Calculated properties

At the r2SCAN level, the Y-Zr-Ga compound YZr2Ga6 [P6/mmm, #191] shows a states at the Fermi level of 0.29 per eV per atom. According to r2SCAN, MgAu2Zn [P4/mmm] has a states at the Fermi level of 0.23 per eV per atom. According to r2SCAN+rVV10, SrSb3Se6 [P21/m] has a states at the Fermi level of 0.30 per eV per atom. At the r2SCAN level, the Sc-Pt-Ag compound Sc4Pt5Ag [P4/mmm, #123] shows a states at the Fermi level of 0.35 per eV per atom. According to r2SCAN, ScZrW4 [F-43m] has a states at the Fermi level of 0.61 per eV per atom. At the r2SCAN level, La2Ni4PdAs3 (lanthanum nickel palladium arsenide) [P-4m2, #115] shows a states at the Fermi level of 0.65 per eV per atom. According to r2SCAN, NiRh4Zn2Ge (nickel rhodium zinc germanide) [P4/mmm, #123] has a states at the Fermi level of 0.28 per eV per atom. According to r2SCAN, Mg4RhPtGe2 (magnesium rhodium platinum germanide) [P-6m2, #187] has a states at the Fermi level of 0.17 per eV per atom. At the r2SCAN level, the Sr-Mg-Ir compound SrMg3Ir [P4/nmm, #129] shows a states at the Fermi level of 0.47 per eV per atom. At the r2SCAN+rVV10 level, Ag2VF8 [C2/m] shows a states at the Fermi level of 0.12 per eV per atom. At the r2SCAN level, La2Y3Ge4 (lanthanum yttrium germanide) [P2_1/c, #14] shows a states at the Fermi level of 0.47 per eV per atom. According to r2SCAN, the Y-Al compound Y3Al [Immm, #71] has a states at the Fermi level of 0.84 per eV per atom. At the r2SCAN level, the Mg-Hf-Co compound MgHf2Co2 [P4/mbm, #127] shows a states at the Fermi level of 0.86 per eV per atom. At the r2SCAN level, WFe14Ge (tungsten iron germanide) [Cmmm, #65] shows a states at the Fermi level of 0.59 per eV per atom. According to r2SCAN, the Sc-Ni-Sn compound Sc3Ni8Sn [P3m1, #156] has a states at the Fermi level of 0.66 per eV per atom. According to r2SCAN, Ba3Pt7Sn2 [R-3m] has a states at the Fermi level of 0.36 per eV per atom. At the r2SCAN level, Ba2GdCu3O7 (barium gadolinium copper oxide) [Pmmm, #47] shows a states at the Fermi level of 0.20 per eV per atom. At the r2SCAN level, YSnGe (yttrium tin germanide) [Cmcm, #63] shows a states at the Fermi level of 0.40 per eV per atom. At the r2SCAN level, BiPdSnO6 (bismuth palladium tin oxide) [P-31c, #163] shows a states at the Fermi level of 0.39 per eV per atom. According to r2SCAN, ZrNb3C4 (zirconium niobium carbide) [R-3m, #166] has a states at the Fermi level of 0.34 per eV per atom. According to r2SCAN, the Mn-Pd-Zn compound MnPd15Zn4 [P4/mmm, #123] has a states at the Fermi level of 0.99 per eV per atom. At the r2SCAN level, the Zr-V-Rh compound ZrVRh6 [P4/mmm, #123] shows a states at the Fermi level of 0.61 per eV per atom. According to r2SCAN, Sc2Cu4As5 (scandium copper arsenide) [I4/mmm, #139] has a states at the Fermi level of 0.33 per eV per atom. At the r2SCAN level, the Ba-Rh-Ir-Zn compound Ba2RhIrZn6 [R-3m, #166] shows a states at the Fermi level of 0.47 per eV per atom. At the r2SCAN level, the V-W-Mo compound VW2Mo [P4/mmm, #123] shows a states at the Fermi level of 0.35 per eV per atom. At the r2SCAN level, the W-Mo-Cr compound W2MoCr [P4/mmm, #123] shows a states at the Fermi level of 0.51 per eV per atom. According to r2SCAN, Sc5Sb (scandium antimonide) [Cmmm, #65] has a states at the Fermi level of 0.94 per eV per atom. At the r2SCAN level, the Hf-Ni-Ir-In compound HfNiIrIn [F-43m, #216] shows a states at the Fermi level of 0.31 per eV per atom. According to r2SCAN+rVV10, Y6BiAs3P2 [C2/m, #12] has a states at the Fermi level of 0.10 per eV per atom. At the r2SCAN level, V4AlC2 (vanadium aluminum carbide) [Cmcm, #63] shows a states at the Fermi level of 0.55 per eV per atom. At the r2SCAN level, Ba3Pd4Ag2 [C2/m] shows a states at the Fermi level of 0.38 per eV per atom. At the r2SCAN level, La3Ge2Si2 [C2/m, #12] shows a states at the Fermi level of 0.35 per eV per atom.